[constrained RPA (on PBEsol's bands without spin)] rhombohedral LiRuO3 (No. 148): Hubbard parameter U of the frontier d bands in the constrained random-phase approximation = 2.6 eV, Hund's exchange JH of the frontier d bands from constrained RPA = 0.25 eV, U_cRPA/W for the frontier d states = 1.48, ratio (cost of electron transfer between two ions)/(orbital broadening by hopping) = 1.60